Calculated properties

Nd₁₀S₁₉ in No. 86 by DFT-r2SCAN => shortest S–S distance 2.14 angstrom, minimum neodymium–sulfur bond distance d_min 2.86 angstrom
InGaN₂(010) [wurtzite (10-10)] on a ZnSnF₆(01-12) substrate by r2SCAN+rVV10 => separation work 1.08 J/m², shortest distance across the interface 1.91 angstrom, dipole potential step across the interface -2.15 eV
NbPtAl in No. 216 by DFT-HSE06 (remark: doubtful) => calculated direct gap E_g,dir 0.694 eV
CuRh₂Zn in No. 119, at the lattice parameters of IrRh₂Zn by HISS => density of states within about 0.2 eV of the Fermi energy 0.307 states/eV per atom, spin polarization P close to the Fermi level 1.52 %, highest spin moment of any atom 0.848 Bohr magnetons
Ba11Cd6Sb12 in C2/m by DFT-HSE06 => calculated minimum direct energy gap 0.68 eV, calculated E_g^SOC 0.52 eV, calculated smallest same-k valence-to-conduction gap with SOC 0.52 eV
LaMnSbO₆ in No. 149 by harmonic phonons (r2SCAN, with PBEsol+U's Born charges) => ZPVE (r²SCAN) 70.3 meV/atom, r²SCAN maximum phonon frequency ω_max 713 1/cm, lowest r2SCAN phonon frequency at zone-boundary points q = G/2 (negative if imaginary) 36 1/cm, upper edge divided by lower edge of the lowest-frequency gap in the r2SCAN phonon spectrum (set to 1 without a gap) 1.03, volumetric lattice heat capacity C_V/V at 298 K from r2SCAN harmonic phonons 2.325 MJ/(m³·K)
C₂H₃P in No. 36, at the lattice parameters of C₂H₃As by HSE06+BSE => lowest direct exciton binding energy 2.807 eV, optical gap (lowest bright exciton) 3.963 eV
amorphous HfO2, Si on O's site, mean over sites, Fermi level at the valence band's top, against Si and O2 molecules by DFT-r2SCAN (remark: the same calculation in HSE06 failed its lab check; a learned potential made the glass) => defect formation energy E_f in the +2 charge state 1.66 eV, defect formation energy E_f in the +1 charge state 4.77 eV, defect formation energy E_f in the 0 charge state 7.65 eV, defect formation energy E_f in the -1 charge state 11.34 eV, defect formation energy E_f in the -2 charge state 14.93 eV
Sc₂Fe₃Si in No. 166 by DFT-r2SCAN => bare plasma frequency ω_pl 2.27 eV, rms Fermi velocity ⟨v_F²⟩^(1/2) 2.24 ×10⁵ m/s, product of electrical resistivity ρ and carrier mean free path λ 23.7 ×10⁻¹⁶ Ω m², ħω_p,min 2.27 eV, ω_p,max 2.28 eV, ρλ product along the best axis 21.8 ×10⁻¹⁶ Ω m²
Cs₂MgI₄ in No. 139 by HSE03 => calculated bandgap energy 3.32 eV
Zn₃InAlSe₆ in No. 146, electrons as charge carriers by r2SCAN + spin-orbit coupling => Seebeck coefficient (1e+18 cm⁻³ doping, 900 K) -428 μV/K, Seebeck coefficient (1e+19 cm⁻³ doping, 900 K) -237 μV/K, Seebeck coefficient (1e+20 cm⁻³ doping, 900 K) -96 μV/K
Ta on GaAs(110) by DFT-r2SCAN => interface energy E_int 0.08 J/m²
HfZrO4 in P4/nbm, holes by r2SCAN + spin-orbit coupling => maximum PF/τ at 300 K 60 ×10¹⁰ W/(m K² s), maximum PF/τ at 600 K 100 ×10¹⁰ W/(m K² s), maximum PF/τ at 900 K 120 ×10¹⁰ W/(m K² s)
PtS in No. 84, uniaxial strain ∥ [110]: -3% by DFT-PBEsol (remark: without LO-TO splitting) => highest optical phonon frequency at Γ 448 1/cm
TaRu6Al5 in Cmmm by DFT-PBEsol => bulk modulus B 232 GPa
Sr₂VCl₆ in No. 14 by r2SCAN+U+rVV10 => cell volume per atom 24.6 A^3/atom
Zr₃Ru₂Ga₄ in No. 12 by DFT-r2SCAN => stiffness matrix element C11 169 GPa, stiffness matrix element C12 133 GPa, stiffness matrix element C13 78.9 GPa, stiffness matrix element C22 217 GPa, stiffness matrix element C23 96.6 GPa, stiffness matrix element C33 241 GPa
MnTeSe in No. 156 by r2SCAN+rVV10 => shear modulus 16.2 GPa, elastic modulus 42.6 GPa, Poisson's coefficient ν 0.32, density 6.18 g/cm^3, bulk modulus under hydrostatic loading 35.6 GPa, A^U 2.1
Y2N in P-3m1 by r2SCAN+rVV10 => highest spin moment in any atom-centred sphere 0.13 Bohr magnetons
Hf₅S₈ in No. 12 by DFT-r2SCAN => ε_2 at 0.5 eV excluding the intraband (Drude) term 17, ε_2 at 0.75 eV excluding the intraband (Drude) term 16, ε_2 at 1 eV excluding the intraband (Drude) term 12, ε_2 at 1.25 eV excluding the intraband (Drude) term 13, ε_2 at 1.5 eV excluding the intraband (Drude) term 9.5, ε_2 at 2 eV excluding the intraband (Drude) term 3.7
CoCu₄Al₅ in No. 12 by r2SCAN+rVV10 => density of states within about 0.2 eV of the Fermi energy 0.317 states/eV per atom
SrCa₃Al₈ in No. 160 by DFT-r2SCAN => wavelength at the reflectance minimum 530 nm, reflectance at the dip minimum 49 %
KPb in No. 142 by DFT-r2SCAN => average net Bader charge per K atom 0.73 e, average net Bader charge per Pb atom -0.73 e
MgTiO₃ in No. 2 by DFT-r2SCAN => RMS atomic displacement (O, a axis, 298 K) 0.085 angstrom, O rms displacement from equilibrium along b, ⟨u_b²⟩^(1/2), at 298 K 0.091 angstrom, root mean square atomic displacement (O, ∥ c, 298 K) 0.100 angstrom